Simulation summary

Ir3DyB2 in No. 191, holes by r2SCAN + SOC (remark: The undoped crystal's own electrons and holes change the coefficient by 10 μV/K or more up to 10²¹ per cm³ at 300 K, up to 10²¹ at 600 K and up to 10²¹ at 900 K, and the second set's often at heavier doping and lower temperature too. Those values, of which some even have their sign reversed, hang on the overlap, and on giving electrons and holes the same relaxation time. r2SCAN can close a real gap. In the DFT code and without spin-orbit coupling, HSE06 gives these bands no gap) → Seebeck coefficient at 900 K (doping 1e+18 per cm³) -28 μV/K, Seebeck coefficient at 900 K (doping 1e+19 per cm³) -28 μV/K, Seebeck coefficient at 900 K (doping 1e+20 per cm³) -28 μV/K, Seebeck coefficient at 900 K (doping 1e+21 per cm³) -28 μV/K
Al2Si2O5(OH)4 in P1, holes by HSE06 + SOC (remark: The holes are so heavy that they may hop rather than move in bands, which the calculation assumes) → Seebeck coefficient at 900 K (doping 1e+18 per cm³) 845 μV/K, Seebeck coefficient at 900 K (doping 1e+19 per cm³) 646 μV/K, Seebeck coefficient at 900 K (doping 1e+20 per cm³) 448 μV/K, Seebeck coefficient at 900 K (doping 1e+21 per cm³) 248 μV/K
Ag3TaTe4 in P-43m, electrons by r2SCAN + SOC (remark: The undoped crystal's own electrons and holes change the coefficient by 10 μV/K or more up to 10¹⁸ per cm³ at 900 K, and the second set's often at heavier doping and lower temperature too. Those values hang on the gap, and on giving electrons and holes the same relaxation time. r2SCAN usually makes a gap too narrow. HSE06 gives these bands a gap of 1.75 eV) → Seebeck coefficient at 900 K (doping 1e+18 per cm³) -713 μV/K, Seebeck coefficient at 900 K (doping 1e+19 per cm³) -535 μV/K, Seebeck coefficient at 900 K (doping 1e+20 per cm³) -337 μV/K, Seebeck coefficient at 900 K (doping 1e+21 per cm³) -144 μV/K
NiLiH3 in No. 221, electron carriers by HSE06 + SOC → Seebeck coefficient at 900 K (doping 1e+18 per cm³) -4 μV/K, Seebeck coefficient at 900 K (doping 1e+19 per cm³) -4 μV/K, Seebeck coefficient at 900 K (doping 1e+20 per cm³) -4 μV/K, Seebeck coefficient at 900 K (doping 1e+21 per cm³) -4 μV/K
AlCdAgTe3 in No. 8, electron carriers by HSE06 + SOC → Seebeck coefficient at 900 K (doping 1e+18 per cm³) -460 μV/K, Seebeck coefficient at 900 K (doping 1e+19 per cm³) -280 μV/K, Seebeck coefficient at 900 K (doping 1e+20 per cm³) -173 μV/K
NbSrO2N in No. 46, holes by r2SCAN + SOC → Seebeck coefficient at 900 K (doping 1e+18 per cm³) 781 μV/K, Seebeck coefficient at 900 K (doping 1e+19 per cm³) 583 μV/K, Seebeck coefficient at 900 K (doping 1e+20 per cm³) 385 μV/K, Seebeck coefficient at 900 K (doping 1e+21 per cm³) 186 μV/K
TaBa2Li3N4 in No. 15, holes by HSE06 + SOC → Seebeck coefficient at 900 K (doping 1e+18 per cm³) 818 μV/K, Seebeck coefficient at 900 K (doping 1e+19 per cm³) 620 μV/K, Seebeck coefficient at 900 K (doping 1e+20 per cm³) 421 μV/K, Seebeck coefficient at 900 K (doping 1e+21 per cm³) 222 μV/K
TbNaO2 in No. 141, holes by r2SCAN + SOC → Seebeck coefficient at 900 K (doping 1e+18 per cm³) 834 μV/K, Seebeck coefficient at 900 K (doping 1e+19 per cm³) 636 μV/K, Seebeck coefficient at 900 K (doping 1e+20 per cm³) 437 μV/K, Seebeck coefficient at 900 K (doping 1e+21 per cm³) 239 μV/K